Simulation summary

Ba3TiS5 (barium titanium sulfide) in I4/mcm, No. 140, niobium on the titanium site (Nb_Ti) by r2SCAN+rVV10 with HSE06 band edges (remark: further charges may be stable) → ZPL energy for hole capture by the 0 charge state 1.55 eV, Franck–Condon shift for hole capture at charge 0 0.39 eV, avg. phonon energy (h⁺ capture at q = 0) 38 meV, Huang–Rhys factor S (lower bound, hole capture, q = 0) 10.1, ΔEb (classical, nonradiative hole capture, q = 0) 0.88 eV, PL peak position for radiative hole capture by the 0 charge state 1.17 eV
AgZn2AlSe4 in I-42m, interstitial H by r2SCAN with HSE06 band edges → no-phonon line energy for electron trapping by the defect in charge state 0 1.11 eV, lattice reorganization energy λ (e⁻ capture, initial q = 0) 1.02 eV, average phonon energy for electron capture in charge state 0 63 meV, classical energy barrier to non-radiative electron capture by the defect in charge state 0 0.00 eV
monoclinic hafnium oxide in P21/c, No. 14, gold interstitial defect (Au_i) by DD-RSH-CAM (remark: further charges may be stable) → no-phonon line energy for electron trapping by the defect in charge state +2 4.08 eV, lattice reorganization energy λ (e⁻ capture, initial q = +2) 1.64 eV, luminescence peak if a centre of charge +2 captures an electron radiatively 2.43 eV, emission linewidth at 300 K for electron capture by the +2 charge state 0.82 eV
Al7BN8 in Cm, No. 8, aluminum self-interstitial (Al_i) by HSE06 → no-phonon line energy for electron trapping by the defect in charge state +3 2.91 eV, lattice reorganization energy λ (e⁻ capture, initial q = +3) 1.21 eV, average phonon energy for electron capture in charge state +3 80 meV, lower bound on the Huang–Rhys factor S for electron capture in charge state +3 15.1, classical energy barrier to non-radiative electron capture by the defect in charge state +3 0.60 eV, luminescence peak if a centre of charge +3 captures an electron radiatively 1.70 eV
Cd4TeSe3 in P-43m, Se vacancy by r2SCAN+rVV10 with HSE06 band edges (remark: further charges may be stable) → no-phonon line energy for electron trapping by the defect in charge state +1 0.87 eV, average phonon energy for electron capture in charge state +1 13 meV, classical energy barrier to non-radiative electron capture by the defect in charge state +1 0.01 eV
AsFHg2O4 in C2/c, No. 15, oxygen self-interstitial (O_i) by r2SCAN with HSE06 band edges → no-phonon line energy for electron trapping by the defect in charge state +1 1.24 eV, lattice reorganization energy λ (e⁻ capture, initial q = +1) 1.33 eV
BaO8P2Si in C2/m, No. 12, vacant oxygen site (Va_O), Wyckoff position 4i (0.32, 0, 0.88) by r2SCAN with HSE06 band edges (remark: further charges may be stable) → no-phonon line energy for electron trapping by the defect in charge state +2 4.44 eV, lattice reorganization energy λ (e⁻ capture, initial q = +2) 3.33 eV, average phonon energy for electron capture in charge state +2 22 meV, lower bound on the Huang–Rhys factor S for electron capture in charge state +2 151.6, classical energy barrier to non-radiative electron capture by the defect in charge state +2 0.09 eV, luminescence peak if a centre of charge +2 captures an electron radiatively 1.12 eV
Ca2(C2O4)Cl2·2H2O in C2/m, No. 12, nitrogen on the oxygen site (N_O), on the 8j site with fractional coordinates 0.11, 0.32, 0.99 by r2SCAN with HSE06 band edges → ZPL energy for hole capture by the -1 charge state 3.21 eV, Franck–Condon shift for hole capture at charge -1 1.05 eV, avg. phonon energy (h⁺ capture at q = -1) 90 meV, Huang–Rhys factor S (lower bound, hole capture, q = -1) 11.7, ΔEb (classical, nonradiative hole capture, q = -1) 1.10 eV, PL peak position for radiative hole capture by the -1 charge state 2.16 eV
C7H7LiO4 in P21/c, No. 14, vacant hydrogen site (Va_H), on the 4e position, fractional coordinates 0.29, 0.58, 0.42 by r2SCAN+rVV10 with HSE06 band edges → no-phonon line energy for electron trapping by the defect in charge state 0 2.53 eV, lattice reorganization energy λ (e⁻ capture, initial q = 0) 2.36 eV
AlGeS3Tl in P21/m, No. 11, aluminum on the germanium site (Al_Ge) by r2SCAN with HSE06 band edges (remark: further charges may be stable) → no-phonon line energy for electron trapping by the defect in charge state 0 0.63 eV, lattice reorganization energy λ (e⁻ capture, initial q = 0) 0.50 eV, average phonon energy for electron capture in charge state 0 28 meV, lower bound on the Huang–Rhys factor S for electron capture in charge state 0 17.8, classical energy barrier to non-radiative electron capture by the defect in charge state 0 0.01 eV
ScRhF6 (scandium rhodium fluoride) in R-3, No. 148, oxygen on the fluorine site (O_F) by r2SCAN with HSE06 band edges → ZPL energy for hole capture by the -1 charge state 2.69 eV
BCu2InSe4 in I-4, No. 82, tin on the indium site (Sn_In) by r2SCAN with HSE06 band edges → ZPL energy for hole capture by the 0 charge state 1.14 eV, Franck–Condon shift for hole capture at charge 0 0.28 eV, avg. phonon energy (h⁺ capture at q = 0) 25 meV, Huang–Rhys factor S (lower bound, hole capture, q = 0) 11.2, ΔEb (classical, nonradiative hole capture, q = 0) 0.66 eV, PL peak position for radiative hole capture by the 0 charge state 0.86 eV
Li5TaO5 (lithium tantalum oxide) in C2/m, No. 12, cobalt on the lithium site (Co_Li), Wyckoff position 4i (0.29, 0, 0.15) by r2SCAN with HSE06 band edges → no-phonon line energy for electron trapping by the defect in charge state +2 3.34 eV, lattice reorganization energy λ (e⁻ capture, initial q = +2) 1.23 eV, average phonon energy for electron capture in charge state +2 76 meV, lower bound on the Huang–Rhys factor S for electron capture in charge state +2 16.1, luminescence peak if a centre of charge +2 captures an electron radiatively 2.11 eV
bixbyite dysprosium oxide, iron interstitial defect (Fe_i) by DD-RSH-CAM → no-phonon line energy for electron trapping by the defect in charge state +3 3.97 eV, lattice reorganization energy λ (e⁻ capture, initial q = +3) 1.42 eV, average phonon energy for electron capture in charge state +3 59 meV, lower bound on the Huang–Rhys factor S for electron capture in charge state +3 24.0, classical energy barrier to non-radiative electron capture by the defect in charge state +3 1.14 eV, luminescence peak if a centre of charge +3 captures an electron radiatively 2.54 eV
zirconia (ZrO2) in Pca21, No. 29, chromium on the zirconium site (Cr_Zr) by HSE06 → no-phonon line energy for electron trapping by the defect in charge state 0 3.82 eV, lattice reorganization energy λ (e⁻ capture, initial q = 0) 1.38 eV, average phonon energy for electron capture in charge state 0 76 meV, lower bound on the Huang–Rhys factor S for electron capture in charge state 0 18.3, classical energy barrier to non-radiative electron capture by the defect in charge state 0 1.07 eV, luminescence peak if a centre of charge 0 captures an electron radiatively 2.43 eV
Sm2CoScO6 in P21/c, O vacancy, site 4e at 0.33 0.03 0.24 by r2SCAN with HSE06 band edges (remark: further charges may be stable) → no-phonon line energy for electron trapping by the defect in charge state +2 2.55 eV, lattice reorganization energy λ (e⁻ capture, initial q = +2) 0.79 eV, average phonon energy for electron capture in charge state +2 65 meV, lower bound on the Huang–Rhys factor S for electron capture in charge state +2 12.2, luminescence peak if a centre of charge +2 captures an electron radiatively 1.76 eV
GaAl7O12 (gallium aluminum oxide) in R-3, No. 148, vacant oxygen site (Va_O), on the 18f position with (x, y, z) = (0.0, 0.16, 0.25) by r2SCAN with HSE06 band edges (remark: further charges may be stable) → no-phonon line energy for electron trapping by the defect in charge state +2 3.96 eV, lattice reorganization energy λ (e⁻ capture, initial q = +2) 1.53 eV, average phonon energy for electron capture in charge state +2 70 meV, lower bound on the Huang–Rhys factor S for electron capture in charge state +2 21.9, classical energy barrier to non-radiative electron capture by the defect in charge state +2 0.96 eV, luminescence peak if a centre of charge +2 captures an electron radiatively 2.43 eV
aluminum vanadate (AlVO4) in I-4, No. 82, silicon on the aluminum site (Si_Al) by r2SCAN with HSE06 band edges (remark: further charges may be stable) → ZPL energy for hole capture by the 0 charge state 3.72 eV, Franck–Condon shift for hole capture at charge 0 0.46 eV, avg. phonon energy (h⁺ capture at q = 0) 118 meV, ΔEb (classical, nonradiative hole capture, q = 0) 5.80 eV, PL peak position for radiative hole capture by the 0 charge state 3.26 eV, emission bandwidth at 300 K for hole capture by a center of charge 0 0.55 eV
CdBeSe2 in Pna21, interstitial Be by r2SCAN with HSE06 band edges (remark: further charges may be stable) → ZPL energy for hole capture by the +1 charge state 1.81 eV, Franck–Condon shift for hole capture at charge +1 0.67 eV, avg. phonon energy (h⁺ capture at q = +1) 36 meV, Huang–Rhys factor S (lower bound, hole capture, q = +1) 18.5, ΔEb (classical, nonradiative hole capture, q = +1) 0.48 eV, PL peak position for radiative hole capture by the +1 charge state 1.14 eV
Ba3P6O6N8 in P-3, Mn on Ba's site, site 2d at 1/3 2/3 0.11 by r2SCAN with HSE06 band edges (remark: further charges may be stable) → ZPL energy for hole capture by the -1 charge state 4.31 eV, Franck–Condon shift for hole capture at charge -1 0.90 eV, PL peak position for radiative hole capture by the -1 charge state 3.41 eV, emission bandwidth at 300 K for hole capture by a center of charge -1 0.61 eV
Al2C3N6 in R-3c, No. 167, magnesium on the aluminum site (Mg_Al) by r2SCAN with HSE06 band edges (remark: further charges may be stable) → no-phonon line energy for electron trapping by the defect in charge state 0 3.18 eV, lattice reorganization energy λ (e⁻ capture, initial q = 0) 0.67 eV, average phonon energy for electron capture in charge state 0 74 meV, lower bound on the Huang–Rhys factor S for electron capture in charge state 0 9.1, classical energy barrier to non-radiative electron capture by the defect in charge state 0 2.35 eV, luminescence peak if a centre of charge 0 captures an electron radiatively 2.51 eV
N2OZr2 in P1, No. 1, nitrogen self-interstitial (N_i) by r2SCAN with HSE06 band edges (remark: further charges may be stable) → ZPL energy for hole capture by the 0 charge state 1.35 eV, Franck–Condon shift for hole capture at charge 0 0.64 eV, avg. phonon energy (h⁺ capture at q = 0) 81 meV, Huang–Rhys factor S (lower bound, hole capture, q = 0) 8.0, ΔEb (classical, nonradiative hole capture, q = 0) 0.19 eV, PL peak position for radiative hole capture by the 0 charge state 0.71 eV
YCuSe2 (yttrium copper selenide) in C2/m, No. 12, vacant selenium site (Va_Se), Wyckoff position 4i (0.38, 0, 0.71) by r2SCAN with HSE06 band edges (remark: further charges may be stable) → no-phonon line energy for electron trapping by the defect in charge state +2 1.07 eV, lattice reorganization energy λ (e⁻ capture, initial q = +2) 0.44 eV, average phonon energy for electron capture in charge state +2 15 meV, lower bound on the Huang–Rhys factor S for electron capture in charge state +2 29.2, classical energy barrier to non-radiative electron capture by the defect in charge state +2 0.23 eV, luminescence peak if a centre of charge +2 captures an electron radiatively 0.63 eV
GeS7Sb4 in P21/m, No. 11, sulfur self-interstitial (S_i) by r2SCAN+rVV10 with HSE06 band edges (remark: further charges may be stable) → no-phonon line energy for electron trapping by the defect in charge state +2 1.04 eV, classical energy barrier to non-radiative electron capture by the defect in charge state +2 0.00 eV